Simulation summary

Q: What does r2SCAN give for NbRuAg2O6 (C2, No. 5)?
A: The volume of the unit cell is 541.6 Å³ and the number of formula units Z is 4.

Q: What does PBEsol give for Bi2Ca3Ba3SbH3 (R32, No. 155)?
A: The unit cell volume (hexagonal axes) is 1005 Å³ and the number of atoms in the cell is 36.

Task: estimate the r2SCAN result for ScAgF5 (Immm, No. 71).
Answer: volume of the unit cell 213.9 Å³ and number of formula units Z 2

Q: What does r2SCAN-L give for W (tungsten) (P6/mmm, No. 191)?
A: The unit-cell volume (3 atoms) is 49.52 Å³.

Task: estimate the PBEsol result for BiIn4 (P-3m1, No. 164).
Answer: conventional cell volume (Z = 1) 134.6 Å³ and volume per atom 26.93 Å³

Q: What does r2SCAN give for VFe6Pd12 (R-3)?
A: The unit-cell volume (hexagonal axes) is 807.7 Å³ and the number of atoms in the cell is 57.

Task: estimate the r2SCAN result for LaNi2Ge (R-3m).
Answer: unit-cell volume (hexagonal axes, 12 atoms) 216.0 Å³ and volume per atom 18.00 Å³

Q: What does PBE give for ScBaGe (I4/mmm, No. 139)?
A: The cell volume (Z = 4) is 368.8 Å³.